[PBEsol] L12 Ni3Sn in Pm-3m, cubic: unit-cell volume (4 atoms) = 49.77 Å³
[r²SCAN] Ra3(PO4)2 in R-3m: unit cell volume (hexagonal axes) = 618.9 Å³, number of formula units Z = 3
[MACE-MPA-0 (machine-learned potential)] Mg5Ni in P4/mmm, tetragonal: unit cell volume = 119.0 Å³, number of atoms in the cell = 6
[PET-OMAD-S+D3(BJ) (machine-learned potential)] HfPtSe4 in P2/m, monoclinic: volume of the unit cell (Z = 1) = 124.2 Å³